Calculations on Rb2LaNb2O7 [Cmcm] with DFT-r2SCAN yield an average Bader volume of Rb of 24.5 Å3, an average Bader volume of La of 17.7 Å3, an average Bader volume of Nb of 9.6 Å3 and an average Bader volume of O of 13.7 Å3.
With DFT-r2SCAN, we obtain for AuCaSi [P$\bar{6}$m2, hexagonal] an average Bader volume of Ca of 13.8 Å3, an average Bader volume of Au of 30.0 Å3 and an average Bader volume of Si of 21.7 Å3.
With DFT-r2SCAN, we obtain for Na2CuSbS3 [P21/c] an average Bader volume of Na of 9.7 Å3, an average Bader volume of Cu of 14.8 Å3, an average Bader volume of Sb of 24.1 Å3 and an average Bader volume of S of 32.1 Å3.
With DFT-r2SCAN, we obtain for antifluorite diberyllium boride an average Bader volume of Be of 1.9 Å3 and an average Bader volume of B of 20.0 Å3.
With r2SCAN+rVV10, we obtain for Bi$_2$Au$_3$K$_2$Cs [R$\bar{3}$m, rhombohedral] an average Bader volume of Cs of 38.9 Å3, an average Bader volume of K of 21.6 Å3, an average Bader volume of Au of 29.8 Å3 and an average Bader volume of Bi of 41.9 Å3.
Calculations on AuTi$_5$Sb$_3$ [P6$_3$/mcm, hexagonal] with DFT-r2SCAN yield an average Bader volume of Ti of 11.9 Å3, an average Bader volume of Au of 21.8 Å3 and an average Bader volume of Sb of 27.9 Å3.
With r2SCAN+U, we obtain for Cu$_3$TlNa$_4$F$_{12}$ [Im$\bar{3}$, cubic] an average Bader volume of Na of 7.7 Å3, an average Bader volume of Tl of 26.7 Å3, an average Bader volume of Cu of 10.7 Å3 and an average Bader volume of F of 14.5 Å3.
With DFT-r2SCAN, we obtain for Ga$_3$CuY$_3$Ge$_2$ [P$\bar{6}$2m, hexagonal] an average Bader volume of Y of 15.9 Å3, an average Bader volume of Cu of 16.6 Å3, an average Bader volume of Ga of 19.8 Å3 and an average Bader volume of Ge of 26.3 Å3.
With DFT-r2SCAN, we obtain for IrGaCa$_2$O$_6$ [P2$_1$/c, monoclinic] an average Bader volume of Ca of 11.1 Å3, an average Bader volume of Ga of 6.8 Å3, an average Bader volume of Ir of 11.2 Å3 and an average Bader volume of O of 12.0 Å3.
With DFT-r2SCAN, we obtain for Ga$_9$Mn$_2$La$_3$ [Immm, orthorhombic] an average Bader volume of La of 22.3 Å3, an average Bader volume of Mn of 15.7 Å3 and an average Bader volume of Ga of 20.1 Å3.
Calculations on monoclinic PtRhSe4 (platinum rhodium selenide) [C2/m] with r2SCAN+rVV10 yield an average Bader volume of Pt of 17.8 Å3, an average Bader volume of Rh of 15.5 Å3 and an average Bader volume of Se of 21.6 Å3.
Calculations on InTi$_4$GeC$_2$ [P$\bar{6}$m2, hexagonal] with DFT-r2SCAN yield an average Bader volume of Ti of 9.7 Å3, an average Bader volume of In of 25.5 Å3, an average Bader volume of Ge of 21.9 Å3 and an average Bader volume of C of 13.4 Å3.
With r2SCAN+rVV10, we obtain for Ag$_5$Te$_3$ [I4/mcm, tetragonal] an average Bader volume of Ag of 20.5 Å3 and an average Bader volume of Te of 30.8 Å3.
With DFT-r2SCAN, we obtain for SrZnAl3 [I4mm] an average Bader volume of Sr of 19.1 Å3, an average Bader volume of Zn of 26.0 Å3 and an average Bader volume of Al of 20.0 Å3.
With DFT-r2SCAN, we obtain for TcLi$_5$N$_4$ [Pmmn, orthorhombic] an average Bader volume of Li of 3.2 Å3, an average Bader volume of Tc of 12.2 Å3 and an average Bader volume of N of 19.5 Å3.
With r2SCAN+U, we obtain for CoCaBaF$_7$ [P2/c, monoclinic] an average Bader volume of Ba of 23.5 Å3, an average Bader volume of Ca of 11.3 Å3, an average Bader volume of Co of 7.1 Å3 and an average Bader volume of F of 13.9 Å3.